{"compound": "InBa2O3F", "space_group": "P4/nmm, no. 129", "method": "PBEsol", "volume per atom [Å3/atom]": 17}
{"compound": "ordered Sn1.5Si1.5Pb", "space_group": "P3m1, no. 156", "method": "r2SCAN", "volume per atom [Å3/atom]": 30}
{"compound": "B20 RuGe", "system": "-1% uniaxial strain along [001]", "method": "r2SCAN", "volume per atom [Å3/atom]": 14}
{"compound": "intermetallic Sc2Pd2Pb", "space_group": "P4/mbm, no. 127", "system": "+3% biaxial strain in the (110) plane", "method": "PET-OMAD-S (machine-learned potential)", "volume per atom [Å3/atom]": 20}
{"compound": "intermetallic Ag5Ga7", "space_group": "C2/m, no. 12", "method": "r2SCAN", "volume per atom [Å3/atom]": 18}
{"compound": "ordered Ta0.75Nb0.25Se2", "space_group": "R3m, no. 160", "method": "vdW-DF3-opt2", "volume per atom [Å3/atom]": 22}
{"compound": "La2MnTiS6", "space_group": "P21/c", "method": "r2SCAN", "volume per atom [Å3/atom]": 22}
{"compound": "titanium chromium platinum nitride Ti2CrPtN", "space_group": "P4/mmm, no. 123", "method": "r2SCAN", "volume per atom [Å3/atom]": 13}
{"compound": "sodium ytterbium oxide NaYbO2", "space_group": "R-3m, no. 166", "method": "HSE06", "volume per atom [Å3/atom]": 13}
{"compound": "Fe3Si2", "space_group": "R-3m", "system": "-1.5% biaxial strain in the (0001) plane", "method": "r2SCAN", "remark": "doubtful", "volume per atom [Å3/atom]": 13}
{"compound": "intermetallic CrV3", "space_group": "P4/nmm, no. 129", "method": "PBEsol", "volume per atom [Å3/atom]": 12}
{"compound": "ordered GaP0.875Sb0.125", "space_group": "I-42m, no. 121", "system": "-1.6% biaxial strain in the (001) plane", "method": "GFN1-xTB (tight binding)", "volume per atom [Å3/atom]": 23}